Computed values

TaIrPd2 (Amm2) was studied in DFT-r2SCAN, where its unscreened Drude plasma energy equals 2.75 eV, its lowest principal unscreened plasma frequency equals 2.10 eV, its solar absorptance of an opaque sample equals 43 %, its light transmittance τ_v of a 10 nm layer equals 12 %, its energy width ΔE of the hyperbolic window equals 0.00 eV and its mean interband ε″ (800–2500 nm) equals 32.
Mg4Pd3Ga (P4/mmm) was studied in DFT-r2SCAN, where its unscreened Drude plasma energy equals 6.67 eV, its lowest principal unscreened plasma frequency equals 6.24 eV, its lowest plasmon frequency equals 8.45 eV, its −Re(ε)/Im(ε) at a wavelength of 633 nm equals 1.1, its solar absorptance of an opaque sample equals 22 % and its light transmittance τ_v of a 10 nm layer equals 32 %.
Pd6SnSbTe (I4mm, #107) was studied in DFT-r2SCAN, where its unscreened Drude plasma energy equals 3.59 eV, its lowest principal unscreened plasma frequency equals 2.10 eV, its lowest plasmon frequency equals 14.25 eV, its −Re(ε)/Im(ε) at a wavelength of 633 nm equals 0.57, its solar absorptance of an opaque sample equals 35 % and its light transmittance τ_v of a 10 nm layer equals 25 %.
Within DFT-r2SCAN, Rh2Te3 (R-3c, #167) is found to have an unscreened Drude plasma energy of 1.99 eV, a lowest plasmon frequency of 18.84 eV, a solar absorptance of an opaque sample of 48 %, a light transmittance τ_v of a 10 nm layer of 19 %, an energy width ΔE of the hyperbolic window of 0.00 eV and a mean interband ε″ (800–2500 nm) of 28.
Y2NiCu3Al4 (P-4m2, #115) was studied in DFT-r2SCAN, where its unscreened Drude plasma energy equals 5.37 eV, its lowest principal unscreened plasma frequency equals 4.72 eV, its lowest plasmon frequency equals 14.18 eV, its −Re(ε)/Im(ε) at a wavelength of 633 nm equals 0.97, its solar absorptance of an opaque sample equals 34 % and its light transmittance τ_v of a 10 nm layer equals 45 %.
Tb3Ir2Ge3 (Cmcm, #63) was studied in DFT-r2SCAN, where its unscreened Drude plasma energy equals 3.01 eV, its lowest principal unscreened plasma frequency equals 2.36 eV, its lowest plasmon frequency equals 16.17 eV, its solar absorptance of an opaque sample equals 50 %, its light transmittance τ_v of a 10 nm layer equals 34 % and its energy width ΔE of the hyperbolic window equals 0.00 eV.
V3Cr2Fe (P4/mmm, #123) was studied in DFT-r2SCAN, where its unscreened Drude plasma energy equals 4.63 eV, its lowest principal unscreened plasma frequency equals 4.40 eV, its lowest plasmon frequency equals 10.48 eV, its solar absorptance of an opaque sample equals 42 %, its light transmittance τ_v of a 10 nm layer equals 16 % and its energy width ΔE of the hyperbolic window equals 0.00 eV.
Ca4Zn (P-42_1c, #114) was studied in DFT-r2SCAN, where its unscreened Drude plasma energy equals 3.16 eV, its lowest plasmon frequency equals 4.23 eV, its above-plasmon transparency window width equals 0.00 eV, its −Re(ε)/Im(ε) at a wavelength of 633 nm equals 1.8, its solar absorptance of an opaque sample equals 25 % and its light transmittance τ_v of a 10 nm layer equals 58 %.